Computed values

DFT (LDA) run on YTaO4 [No. 115] finished: unit cell volume (Z = 1) = 65.61 Å³
PET-OMAD-S (machine-learned potential) run on La3ScLu4S12 [Pm] finished: unit cell volume = 458.1 Å³, number of atoms in the cell = 20
DFT (r2SCAN) run on Hg2Zn2S3Se [No. 160] finished: unit cell volume (hexagonal axes) = 565.0 Å³, number of formula units Z = 3
r2SCAN+U+rVV10 run on VBr3 [No. 193] finished: unit cell volume (8 atoms) = 226.5 Å³
PET-OMAD-S (machine-learned potential) run on Tl3InP2Bi2 [No. 5] finished: unit cell volume (Z = 2) = 518.9 Å³
r2SCAN+rVV10 run on Co2PtTe6 [No. 162] finished: unit cell volume = 210.0 Å³, number of atoms in the cell = 9
DFT-PBEsol run on TiPtO4 [No. 10] finished: unit cell volume = 63.60 Å³, number of atoms in the cell = 6
DFT (r2SCAN) run on CaWO4 [No. 141] finished: unit cell volume = 360.7 Å³, number of formula units Z = 4